Computed values

DFT (r2SCAN) run on Dy3BiO7 (space group Cmcm) (remark: 4f levels left out) finished: E above hull = 13 meV atom⁻¹, density ρ = 8.87 g cm⁻³, energy of formation including the spin-orbit interaction = -2.971 eV atom⁻¹
DFT (r2SCAN) run on InAgGeS₃ (space group Cmcm, no. 63) finished: E above hull = 97 meV atom⁻¹, E_coh = 3.39 eV atom⁻¹, density ρ = 4.99 g cm⁻³
DFT (r2SCAN) run on CuCs₂H₄F₁₀ (space group P2₁/c, no. 14) finished: E above hull = 0.0 meV atom⁻¹, E_coh = 3.35 eV atom⁻¹, density ρ = 3.53 g cm⁻³
r2SCAN+rVV10 run on NaLiAg2I4 (space group I-4) finished: E above hull = 50 meV atom⁻¹, E_coh = 2.66 eV atom⁻¹, density ρ = 4.37 g cm⁻³, energy of formation including the spin-orbit interaction = -0.779 eV atom⁻¹
DFT (r2SCAN) run on Pd₂OF₂ (space group P1, no. 1) finished: E above hull = 134 meV atom⁻¹, E_coh = 3.51 eV atom⁻¹, density ρ = 6.55 g cm⁻³
DFT (r2SCAN) run on Rb₃Cs₂AtO₆ (space group C2/m, no. 12) finished: E above hull = 0.0 meV atom⁻¹, density ρ = 5.32 g cm⁻³, energy of formation including the spin-orbit interaction = -1.153 eV atom⁻¹
DFT (r2SCAN) run on NpLaN₃ (space group Pnma, no. 62) finished: E above hull = 0.0 meV atom⁻¹, E_coh = 6.09 eV atom⁻¹, density ρ = 9.30 g cm⁻³, energy of formation including the spin-orbit interaction = -1.600 eV atom⁻¹
r2SCAN+U run on Cu₂Nd₂O₅ (space group Pbam, no. 55) (remark: 4f levels left out) finished: E above hull = 32 meV atom⁻¹, density ρ = 7.61 g cm⁻³, net magnetic moment excluding 4f moments = 0.00 μB per formula unit